formula  space group  system  functional  result
BaTlSBr  R3m  -  r²SCAN+rVV10  mean Bader effective charge Q_B of Tl 0.58 e; mean Bader effective charge Q_B of Ba 1.48 e; mean Bader effective charge Q_B of S -1.27 e; mean Bader effective charge Q_B of Br -0.79 e
V2Mg3O8  Cmce  O 1s, reference: IrO2, in space group 136  DFT (r2SCAN)  core-electron binding energy (CEBE) measured from the VB top 528.02 eV; ΔBE -1.98 eV; initial-state contribution to the core-level shift -3.62 eV; BE shift due to core-hole screening 1.64 eV
Be4TeO3  P-43m  -  MACE-MPA-0 (machine-learned potential)  mean atomic volume 10 Å³/atom
AgSbTeO6  P-31c  temp. 300 K  DFT (r2SCAN)  v_median of heat carriers along the axis of largest κ 2.0 km s⁻¹; median lifetime of the phonons responsible for heat conduction along the easiest heat-flow direction 3.2 ps